{"compound": "ScMgPd4Ga2", "space_group": "P4/mmm", "method": "r²SCAN", "zz component of the Mg electric-field-gradient tensor in its principal axis system [×10²¹ V/m²]": 0.18, "asymmetry parameter of the electric field gradient at Mg": 0.00, "unsigned quadrupole coupling constant (QCC) of Mg [MHz]": 0.870, "highest NQR transition frequency for Mg [MHz]": 0.261, "zz component of the Pd electric-field-gradient tensor in its principal axis system [×10²¹ V/m²]": 2.36, "asymmetry parameter of the electric field gradient at Pd": 0.38}
{"compound": "TlCa2AcTe4", "space_group": "P2/m", "method": "r2SCAN+rVV10", "zz component of the Tl electric-field-gradient tensor in its principal axis system [×10²¹ V/m²]": 1.58, "asymmetry parameter of the electric field gradient at Tl": 0.45, "zz component of the Ac electric-field-gradient tensor in its principal axis system [×10²¹ V/m²]": -9.03, "asymmetry parameter of the electric field gradient at Ac": 0.10}
{"compound": "Ba2RhPd4Sb3", "space_group": "P-4m2", "method": "r²SCAN", "zz component of the Ba electric-field-gradient tensor in its principal axis system [×10²¹ V/m²]": -0.60, "asymmetry parameter of the electric field gradient at Ba": 0.96, "unsigned quadrupole coupling constant (QCC) of Ba [MHz]": 3.42, "highest NQR transition frequency for Ba [MHz]": 1.95, "zz component of the Rh electric-field-gradient tensor in its principal axis system [×10²¹ V/m²]": 3.70, "asymmetry parameter of the electric field gradient at Rh": 0.00}
{"compound": "K2CaCeTe4", "space_group": "P2/m", "method": "r2SCAN+rVV10", "zz component of the Ca electric-field-gradient tensor in its principal axis system [×10²¹ V/m²]": 0.44, "asymmetry parameter of the electric field gradient at Ca": 0.07, "unsigned quadrupole coupling constant (QCC) of Ca [MHz]": 0.438, "highest NQR transition frequency for Ca [MHz]": 0.094}
{"compound": "RaReH9", "space_group": "P6_3/mmc", "method": "r²SCAN", "zz component of the Ra electric-field-gradient tensor in its principal axis system [×10²¹ V/m²]": -6.96, "asymmetry parameter of the electric field gradient at Ra": 0.00, "zz component of the Re electric-field-gradient tensor in its principal axis system [×10²¹ V/m²]": 3.63, "asymmetry parameter of the electric field gradient at Re": 0.00, "unsigned quadrupole coupling constant (QCC) of Re [MHz]": 170, "highest NQR transition frequency for Re [MHz]": 51.1}
{"compound": "Rb3Li2PbCl9", "space_group": "P-3m1", "method": "r2SCAN+rVV10", "zz component of the Li electric-field-gradient tensor in its principal axis system [×10²¹ V/m²]": 0.136, "asymmetry parameter of the electric field gradient at Li": 0.00, "unsigned quadrupole coupling constant (QCC) of Li [MHz]": 0.131, "highest NQR transition frequency for Li [MHz]": 0.066, "zz component of the Pb electric-field-gradient tensor in its principal axis system [×10²¹ V/m²]": 0.21, "asymmetry parameter of the electric field gradient at Pb": 0.00}
{"compound": "Fe2Rh3Ir3", "space_group": "Pmmm", "method": "r²SCAN", "zz component of the Fe electric-field-gradient tensor in its principal axis system [×10²¹ V/m²]": 0.55}
{"compound": "TlMg(SO4)2", "space_group": "R-3", "method": "r²SCAN", "zz component of the Tl electric-field-gradient tensor in its principal axis system [×10²¹ V/m²]": 7.85, "asymmetry parameter of the electric field gradient at Tl": 0.99, "zz component of the Mg electric-field-gradient tensor in its principal axis system [×10²¹ V/m²]": -0.40, "asymmetry parameter of the electric field gradient at Mg": 0.85, "unsigned quadrupole coupling constant (QCC) of Mg [MHz]": 1.95, "highest NQR transition frequency for Mg [MHz]": 0.527}
{"compound": "SrBi(BF4)F6", "space_group": "P2_1/c", "method": "r²SCAN", "zz component of the Sr electric-field-gradient tensor in its principal axis system [×10²¹ V/m²]": -3.65, "asymmetry parameter of the electric field gradient at Sr": 0.18, "unsigned quadrupole coupling constant (QCC) of Sr [MHz]": 26.9, "highest NQR transition frequency for Sr [MHz]": 4.47, "zz component of the Bi electric-field-gradient tensor in its principal axis system [×10²¹ V/m²]": -10.7, "asymmetry parameter of the electric field gradient at Bi": 0.19}
{"compound": "KInGe", "space_group": "P4/nmm", "method": "r²SCAN", "zz component of the K electric-field-gradient tensor in its principal axis system [×10²¹ V/m²]": 0.17, "asymmetry parameter of the electric field gradient at K": 0.00, "unsigned quadrupole coupling constant (QCC) of K [MHz]": 0.255, "highest NQR transition frequency for K [MHz]": 0.127, "zz component of the In electric-field-gradient tensor in its principal axis system [×10²¹ V/m²]": -5.35, "asymmetry parameter of the electric field gradient at In": 0.00}
{"compound": "Mg30CoFeO32", "space_group": "P4/mmm", "method": "r2SCAN+U", "zz component of the Co electric-field-gradient tensor in its principal axis system [×10²¹ V/m²]": 10.7, "asymmetry parameter of the electric field gradient at Co": 0.01, "unsigned quadrupole coupling constant (QCC) of Co [MHz]": 109, "highest NQR transition frequency for Co [MHz]": 23.3, "zz component of the Fe electric-field-gradient tensor in its principal axis system [×10²¹ V/m²]": 19.8, "asymmetry parameter of the electric field gradient at Fe": 0.08}
{"compound": "LiVO(PO4)·2H2O", "space_group": "Cmce", "method": "r2SCAN+U", "zz component of the Li electric-field-gradient tensor in its principal axis system [×10²¹ V/m²]": 0.078, "asymmetry parameter of the electric field gradient at Li": 0.36, "unsigned quadrupole coupling constant (QCC) of Li [MHz]": 0.076, "highest NQR transition frequency for Li [MHz]": 0.039, "zz component of the V electric-field-gradient tensor in its principal axis system [×10²¹ V/m²]": 8.22, "asymmetry parameter of the electric field gradient at V": 0.01}
{"compound": "FeNiRh2", "space_group": "I-4m2", "method": "r²SCAN", "zz component of the Fe electric-field-gradient tensor in its principal axis system [×10²¹ V/m²]": -0.70, "asymmetry parameter of the electric field gradient at Fe": 0.00, "zz component of the Ni electric-field-gradient tensor in its principal axis system [×10²¹ V/m²]": 1.77, "asymmetry parameter of the electric field gradient at Ni": 0.00, "unsigned quadrupole coupling constant (QCC) of Ni [MHz]": 6.93, "highest NQR transition frequency for Ni [MHz]": 3.47}
{"compound": "C14H30CoN2O16", "space_group": "P-1", "method": "r2SCAN+U+rVV10", "zz component of the N electric-field-gradient tensor in its principal axis system [×10²¹ V/m²]": -2.87, "asymmetry parameter of the electric field gradient at N": 0.71, "unsigned quadrupole coupling constant (QCC) of N [MHz]": 1.42, "highest NQR transition frequency for N [MHz]": 1.32, "zz component of the Co electric-field-gradient tensor in its principal axis system [×10²¹ V/m²]": -11.2, "asymmetry parameter of the electric field gradient at Co": 0.46}
{"compound": "KHgSbTe3", "space_group": "Cmc2_1", "method": "r2SCAN+rVV10", "zz component of the K electric-field-gradient tensor in its principal axis system [×10²¹ V/m²]": -0.073, "unsigned quadrupole coupling constant (QCC) of K [MHz]": 0.106, "highest NQR transition frequency for K [MHz]": 0.053, "zz component of the Sb electric-field-gradient tensor in its principal axis system [×10²¹ V/m²]": -1.35}
{"compound": "RbInI2", "space_group": "R-3m", "method": "r2SCAN+rVV10", "zz component of the Rb electric-field-gradient tensor in its principal axis system [×10²¹ V/m²]": -0.75, "asymmetry parameter of the electric field gradient at Rb": 0.00, "unsigned quadrupole coupling constant (QCC) of Rb [MHz]": 2.41, "highest NQR transition frequency for Rb [MHz]": 1.20, "zz component of the In electric-field-gradient tensor in its principal axis system [×10²¹ V/m²]": 0.45, "asymmetry parameter of the electric field gradient at In": 0.00}